Simulation summary

Within LDA+SOC, HgMgS₂ (P3m1, trigonal) is found to have a volume of the conventional unit cell of 184.6 Å³ and a number of formula units Z of 2.
Within r²SCAN, Cu3SbTe4 (Fmm2) is found to have a volume of the conventional unit cell of 890.7 Å³, a number of atoms in the cell of 32 and a volume per atom of 27.84 Å³.
FeCrB₂O₆ (R3̄, rhombohedral) was studied in r²SCAN+U, where its unit cell volume (hexagonal axes, 30 atoms) equals 264.9 Å³.
Within r²SCAN+U, V₄Mg₂O₉ (C2/c, monoclinic) is found to have a conventional cell volume of 604.2 Å³ and a number of formula units Z of 4.
Within PET-OMat-S (machine-learned potential), Cd₄STe₃ (P4̄3m, cubic) is found to have a cell volume V of 268.8 Å³, a number of atoms in the cell of 8 and a volume per atom of 33.60 Å³.
Within SevenNet-0 (machine-learned potential), ScAg5 (F-43m) is found to have a volume of the unit cell (Z = 4) of 463.9 Å³.
HgSe (P4₂/mnm, tetragonal) was studied in MS0, where its volume of the unit cell equals 246.2 Å³ and its number of formula units Z equals 4.
Ni₂YP₂ (I4/mmm, tetragonal) was studied in PET-MAD-S 1.6 (machine-learned potential), where its unit cell volume (10 atoms) equals 139.7 Å³.